Calculated properties

According to r2SCAN+rVV10, amorphous Si31Se64Te5 (remark: a learned potential made the glass) has an electronic dielectric constant of 4.76 and a static dielectric constant of 6.19.
According to DFT-r2SCAN, AgCuSe [Cmcm, no. 63] has an elastic constant (C44) of 7.3 GPa, an elastic constant (C55) of 10.0 GPa and an elastic constant (C66) of 19.4 GPa.
According to DFT-r2SCAN, BaTa2O6 [C2/m, no. 12] has a mean Bader charge (Ba) of 1.68 e, a mean Bader charge (Ta) of 2.96 e and a mean Bader charge (O) of -1.27 e.
According to r2SCAN+U shifted to the HSE06 gap, Mn6(PO4)4·H2O [Cc, no. 9] has an onset of direct absorption at 1 per μm of 5.79 eV, a calculated onset above band gap of 1.10 eV, an onset of direct absorption at 10 per μm of 7.03 eV, a direct absorption at 589 nm of 0.00 per μm and an efficiency of an ideal solar cell 0.5 μm thick by direct absorption of 0.0 %.
At the r2SCAN+rVV10 level, Y8PtTe4S3 [R-3m, no. 166] shows a resistivity times mean free path along worst axis of 39.4 ×10⁻¹⁶ Ω m².
At the DFT-PBEsol level, KNaTa2O6 [Amm2, no. 38] (-1.5% biaxial strain in the (100) plane) shows a strain normal to the (100) plane of 0.506 %.
At the PET-MAD-S 1.6 (machine-learned potential) level, V4Ga2CN [P-3m1, no. 164] shows an energy of formation of -0.75 eV per atom.
According to DFT-r2SCAN, Ti2Cr3Fe [R-3m, no. 166] has a resistivity times mean free path along worst axis of 16.0 ×10⁻¹⁶ Ω m² and a spin polarisation of current of 11 %.